formula, space group, theory, result
orthorhombic La2GaSbO7, "Imma, #74", r²SCAN, Vzz at the Ga nucleus -5.40 ×10²¹ V/m²; asymmetry parameter of the electric field gradient at Ga 0.32; magnitude of e²qQ/h at the Ga site 22.3 MHz; highest NQR transition frequency for Ga 11.3 MHz; Vzz at the Sb nucleus 12.6 ×10²¹ V/m²; asymmetry parameter of the electric field gradient at Sb 0.19
tetragonal Ca2PtZn4Ga3, "P-4m2, #115", r²SCAN, Vzz at the Ca nucleus 0.52 ×10²¹ V/m²; asymmetry parameter of the electric field gradient at Ca 0.51; magnitude of e²qQ/h at the Ca site 0.514 MHz; highest NQR transition frequency for Ca 0.107 MHz
AuAlS2, P2/c, r²SCAN, Vzz at the Al nucleus -0.61 ×10²¹ V/m²; asymmetry parameter of the electric field gradient at Al 0.09; magnitude of e²qQ/h at the Al site 2.16 MHz; highest NQR transition frequency for Al 0.646 MHz; Vzz at the S nucleus 6.83 ×10²¹ V/m²; asymmetry parameter of the electric field gradient at S 0.20
tetragonal LaAgGa2Al4, "P4/mmm, #123", r²SCAN, Vzz at the Ga nucleus -0.72 ×10²¹ V/m²; asymmetry parameter of the electric field gradient at Ga 0.00; magnitude of e²qQ/h at the Ga site 2.99 MHz; highest NQR transition frequency for Ga 1.50 MHz; Vzz at the Al nucleus 1.52 ×10²¹ V/m²; asymmetry parameter of the electric field gradient at Al 0.60
cubic Sr3Cu4Sn4, "I-43m, #217", r²SCAN, Vzz at the Sr nucleus -7.10 ×10²¹ V/m²; asymmetry parameter of the electric field gradient at Sr 0.00; magnitude of e²qQ/h at the Sr site 52.3 MHz; highest NQR transition frequency for Sr 8.72 MHz; Vzz at the Cu nucleus -0.09 ×10²¹ V/m²; asymmetry parameter of the electric field gradient at Cu 0.00
Ba8Y3Pt4O18, Pm-3m, r²SCAN, Vzz at the Ba nucleus 12.6 ×10²¹ V/m²; asymmetry parameter of the electric field gradient at Ba 0.00; magnitude of e²qQ/h at the Ba site 71.7 MHz; highest NQR transition frequency for Ba 35.9 MHz; Vzz at the Y nucleus 2.07 ×10²¹ V/m²; asymmetry parameter of the electric field gradient at Y 0.00
Y2Au2Sn, P4/mbm, r²SCAN, Vzz at the Y nucleus -6.10 ×10²¹ V/m²; asymmetry parameter of the electric field gradient at Y 0.85; Vzz at the Sn nucleus 3.53 ×10²¹ V/m²; asymmetry parameter of the electric field gradient at Sn 0.00
orthorhombic Hf3NiRh2Ga2Al, "Amm2, #38", r²SCAN, Vzz at the Ni nucleus 4.04 ×10²¹ V/m²; asymmetry parameter of the electric field gradient at Ni 0.25; magnitude of e²qQ/h at the Ni site 15.8 MHz; highest NQR transition frequency for Ni 8.00 MHz; Vzz at the Rh nucleus 16.7 ×10²¹ V/m²; asymmetry parameter of the electric field gradient at Rh 0.18
hexagonal Ba3GaN3, "P6_3/m, #176", r²SCAN, Vzz at the Ba nucleus 20.2 ×10²¹ V/m²; asymmetry parameter of the electric field gradient at Ba 0.15; magnitude of e²qQ/h at the Ba site 115 MHz; highest NQR transition frequency for Ba 57.8 MHz; Vzz at the Ga nucleus 18.9 ×10²¹ V/m²; asymmetry parameter of the electric field gradient at Ga 0.00
chalcopyrite-type zinc tin antimonide, -, r2SCAN+rVV10, Vzz at the Zn nucleus -0.33 ×10²¹ V/m²; asymmetry parameter of the electric field gradient at Zn 0.00; magnitude of e²qQ/h at the Zn site 0.977 MHz; highest NQR transition frequency for Zn 0.293 MHz; Vzz at the Sn nucleus 0.48 ×10²¹ V/m²; asymmetry parameter of the electric field gradient at Sn 0.00
orthorhombic Ba4Y2Cu5PdO14, "Fmmm, #69", r2SCAN+U, Vzz at the Ba nucleus 7.65 ×10²¹ V/m²; asymmetry parameter of the electric field gradient at Ba 0.98; magnitude of e²qQ/h at the Ba site 43.7 MHz; highest NQR transition frequency for Ba 25.1 MHz; Vzz at the Y nucleus -1.59 ×10²¹ V/m²; asymmetry parameter of the electric field gradient at Y 0.98
orthorhombic Ba3InAlSn2, "Imm2, #44", r²SCAN, Vzz at the In nucleus -7.02 ×10²¹ V/m²; asymmetry parameter of the electric field gradient at In 0.03; magnitude of e²qQ/h at the In site 131 MHz; highest NQR transition frequency for In 21.8 MHz; Vzz at the Al nucleus -0.81 ×10²¹ V/m²; asymmetry parameter of the electric field gradient at Al 0.16
hexagonal ThIr3B2, "P6/mmm, #191", r²SCAN, Vzz at the Th nucleus 65.8 ×10²¹ V/m²; asymmetry parameter of the electric field gradient at Th 0.00; magnitude of e²qQ/h at the Th site 4951 MHz; highest NQR transition frequency for Th 1485 MHz; asymmetry parameter of the electric field gradient at B 0.01
tetragonal VPd3Pt4, "I4/mmm, #139", r²SCAN, Vzz at the V nucleus 1.24 ×10²¹ V/m²; asymmetry parameter of the electric field gradient at V 0.15; magnitude of e²qQ/h at the V site 1.56 MHz; highest NQR transition frequency for V 0.334 MHz
tetragonal ScPtAu2, "I-4m2, #119", r²SCAN, Vzz at the Sc nucleus -1.10 ×10²¹ V/m²; asymmetry parameter of the electric field gradient at Sc 0.00; magnitude of e²qQ/h at the Sc site 5.85 MHz; highest NQR transition frequency for Sc 1.25 MHz
monoclinic RhAu2Sn4, "C2/m, #12", r²SCAN, Vzz at the Rh nucleus 3.98 ×10²¹ V/m²; asymmetry parameter of the electric field gradient at Rh 0.92